DFT results

At the DFT-HSE06 level, the (110) surface of Ta2Ni3 (P4/nmm) (8.9 Å film) shows a work function of 4.8 eV. According to DFT-HSE06, RbKGa2Cl8 (R-3) has a calculated band gap of 6.2 eV. According to PBEsol + spin-orbit coupling, Y3PdPt2In3 (P-62m) has a root mean square Fermi speed of 0.39 ×10⁶ m/s, a coupling weighted logarithmic mean phonon energy of 12 meV, a coupling weighted root mean square phonon energy of 14 meV, a lambda times mean square phonon energy of 85 meV², a phonon energy below which half of lambda lies of 13 meV and a highest phonon energy of 25 meV. According to DFT-r2SCAN, Ba3Sr(C2O4)4 (P1) has an electron density of states mass of 8.8 m_e, an effective density of conduction states at 300 K of 6.6e+20 per cm³, a distance to the next conduction band of 0.00 eV, a hole mass of 7.9 m_e, a hole density of states mass of 10 m_e and an effective density of valence states at 300 K of 8.1e+20 per cm³. According to DFT-HSE06, Sc4PtTe (Pnma) has a calculated band gap of 0.0 eV. According to r²SCAN+rVV10, C12H23PSe (P-1) has a volume of 8 Å³ per atom. At the DFT-r2SCAN level, LuRh3C (Pm-3m) shows an interband ε2 (0.5 eV) of 19, an interband ε2 (0.75 eV) of 23, an interband ε2 (1 eV) of 32, an interband ε2 (1.25 eV) of 32, an interband ε2 (1.5 eV) of 21 and an interband ε2 (2 eV) of 22. At the r²SCANh level, TiPoO4 (P21) shows a calculated least direct gap of 3.69 eV, a calculated band gap with spin-orbit coupling of 2.90 eV, a density of 7.41 g/cm³ and an energy above competing phases of 87 meV/atom. According to PET-MAD-S 1.6 (machine-learned potential), InB4NAs4 (R3m) has a volume of 14 Å³ per atom. According to DFT-r2SCAN, ThPuP2 (R-3m) has a field gradient Vzz (Th) of 0.56 ×10²¹ V/m², a field gradient's asymmetry (Th) of 0.00, a quadrupole coupling size (Th) of 41.8 MHz, a highest NQR line (Th) of 12.5 MHz, a field gradient Vzz (P) of -0.11 ×10²¹ V/m² and a field gradient's asymmetry (P) of 0.00. According to optB86b-vdW, NaGe3P3 (Pmc21) has an energy of formation of -0.2 eV per atom. At the r²SCAN + spin-orbit coupling level, electrons in the conduction band of cesium diuranate (C2/m) (remark: The undoped crystal's own electrons and holes change the coefficient by 10 μV/K or more up to 10¹⁸ per cm³ at 900 K, and the second set's often at heavier doping and lower temperature too. Those values hang on the gap, and on giving electrons and holes the same relaxation time. r2SCAN usually makes a gap too narrow. HSE06 gives these bands a gap of 2.96 eV) shows a Seebeck coefficient at 900 K (doping 1e+18 per cm³) of -714 μV/K, a Seebeck coefficient at 900 K (doping 1e+19 per cm³) of -540 μV/K, a Seebeck coefficient at 900 K (doping 1e+20 per cm³) of -342 μV/K and a Seebeck coefficient at 900 K (doping 1e+21 per cm³) of -145 μV/K.